Crystal, Symmetry, System, Method, Remark, Result
amorphous Si0.7B0.3O1.85/GaN interface, -, -, r²SCAN, a learned potential made the glass, insulator density 2.13 g/cm³; insulator's optical permittivity 2.11
Na3AgO2(001) covered by PdS2(001), -, -, r2SCAN+rVV10, -, work of separation 0.445 J/m²; shortest distance across 2.81 Å; interface dipole 2.27 eV
SnHf2Se4Te2, #156, "tantalum atom occupying a hafnium lattice site (next to 6 Se), 1 in 8", rVV10, -, density of states within about 0.4 eV of the Fermi level 0.362 states/eV per atom
calcium cadmium oxide (Ca2CdO3), #71, -, r²SCAN, -, volume 13.5 Å³/atom
intermetallic NbV3Ru4, #123, -, r²SCAN, -, mean field temperature 183 K; Curie Weiss temperature 183 K; magnon bandwidth 289 meV
strontium titanium iridium oxide (SrTiIrO6), #149, -, r²SCAN, -, energy above hull 39 meV/atom; cohesive energy 5.60 eV/atom; density 5.68 g/cm³; formation energy with spin-orbit coupling -2.208 eV/atom
Zn2SeS, P3m1, electrons, r2SCAN + spin-orbit coupling, -, Seebeck coefficient at 600 K (doping 1e+18 per cm³) -361 μV/K; Seebeck coefficient at 600 K (doping 1e+19 per cm³) -176 μV/K; Seebeck coefficient at 600 K (doping 1e+20 per cm³) -55 μV/K
CdK2P2O7, #15, -, r²SCAN, -, "rms displacement at 298 K (K, a) 0.124 Å; rms displacement at 298 K (K, b) 0.106 Å; rms displacement at 298 K (K, c) 0.153 Å; rms displacement at 298 K (Cd, a) 0.089 Å; rms displacement at 298 K (Cd, b) 0.091 Å; rms displacement at 298 K (Cd, c) 0.089 Å"
Ta2RhPt, P4/mmm, -, r²SCAN, -, states at Fermi level with spin-orbit coupling 0.61 per eV per atom; cohesive energy with spin-orbit coupling 6.99 eV/atom
intermetallic V2CrNi9, #123, -, r²SCAN, "metallic, and in good metals electrons carry most of the heat", bulk over shear modulus 2.06; longitudinal sound speed 6.48 km/s; transverse sound speed 3.52 km/s; mean sound speed 3.92 km/s; Debye temperature 525 K; minimum lattice thermal conductivity 1.5 W/(m K)
V2O5H2, #12, -, r2SCAN+rVV10, -, shear modulus 32 GPa; Young's modulus 84 GPa
calcium titanium sulfide (CaTiS3), #62, electrons, r2SCAN + spin-orbit coupling, "The undoped crystal's own electrons and holes change the coefficient by 10 μV/K or more up to 10¹⁸ per cm³ at 600 K and up to 10¹⁹ at 900 K, and the second set's often at heavier doping and lower temperature too. Those values hang on the gap, and on giving electrons and holes the same relaxation time. r2SCAN usually makes a gap too narrow. HSE06 gives these bands a gap of 1.00 eV", Seebeck coefficient at 900 K (doping 1e+18 per cm³) -114 μV/K; Seebeck coefficient at 900 K (doping 1e+19 per cm³) -339 μV/K; Seebeck coefficient at 900 K (doping 1e+20 per cm³) -314 μV/K; Seebeck coefficient at 900 K (doping 1e+21 per cm³) -133 μV/K
cesium tantalum chloride (Cs2TaCl6), #225, -, r2SCAN+rVV10, -, magnetisation 0.044 T
gadolinium tin oxide (Gd5Sn3O), #140, -, r²SCAN, -, states at the Fermi level 0.33 per eV per atom
intermetallic LiZn3, #155, -, r²SCAN, -, bulk modulus 66 GPa
yttrium nickel platinum silicide (Y2NiPtSi4), #38, -, r²SCAN, -, field gradient Vzz (Ni) -1.04 ×10²¹ V/m²; field gradient's asymmetry (Ni) 0.17; quadrupole coupling size (Ni) 4.07 MHz; highest NQR line (Ni) 2.04 MHz
YSc2Pt3, P4/mmm, -, r²SCAN, -, states at Fermi level with spin-orbit coupling 0.60 per eV per atom; cohesive energy with spin-orbit coupling 5.85 eV/atom
MnTl2Br2Cl2, #12, -, r2SCAN+U+rVV10 shifted to the HSE06 gap, -, onset of direct absorption at 1 per μm 4.12 eV; theoretical onset above band gap 0.47 eV; onset of direct absorption at 10 per μm 4.55 eV; direct absorption at 589 nm 0.00 per μm; efficiency of an ideal solar cell 0.5 μm thick by direct absorption 0.0 %
intermetallic Fe5Ni, #65, (131) face, r²SCAN, -, surface energy 2.42 J/m2
BaV2O6·H2O, #19, -, SCAN, -, bulk modulus 35 GPa
cesium scandium chloride (CsScCl3), #194, "(11-20) face, terminated by half a plane of Cl over CsScCl", r2SCAN+rVV10, -, outer atoms move out from slab middle (Cl) -0.07 Å
Sn6As30Te16Se48 glass, -, -, r2SCAN+rVV10, a learned potential made the glass, density 4.799 g/cm³; Young's modulus 16.0 GPa; mean coordination 2.46; mean bond length 2.529 Å; formation energy -0.0404 eV/atom
Ga3In2As3Sb2, #160, +0.75% uniaxial strain along [0001], PET-OMat-S+D3(BJ) (machine-learned potential), -, "energy relative to the unstrained cell 0.456 meV/atom; uniaxial stress, positive in tension 0.687 GPa"
ScTaO4, Pnc2, W on Ta's site, HSE, -, transition level above valence band (+1/0) 3.56 eV; transition level below conduction band (+1/0) 1.68 eV; transition level above valence band (0/-1) 4.37 eV; transition level below conduction band (0/-1) 0.87 eV; transition level above valence band (-1/-2) 4.84 eV; transition level below conduction band (-1/-2) 0.40 eV